First-principles data

- nickel sulfide NiS2 [Pnnm]: r2SCAN shear modulus 64.6 GPa, E 158 GPa, ν 0.22, density ρ 4.35 g/cm^3, bulk modulus of elasticity 93.5 GPa, universal anisotropic index 0.19; vs observed: NiS2 (Pa-3): density = 4.45 g/cm³ (pycnometry); NiS2 (vaesite, Pa-3): bulk modulus = 109 GPa (isothermal, linear P-V fit to 4 GPa, static compression)
- barium holmium iron oxide BaHoFe2O5 [Pmma]: r2SCAN+U EFG tensor eigenvalue V_zz for Ba 8.20 ×10²¹ V/m², (V_xx − V_yy)/V_zz at the Ba site 0.23, magnitude of e²qQ/h at the Ba site 46.8 MHz, highest Ba NQR frequency 23.6 MHz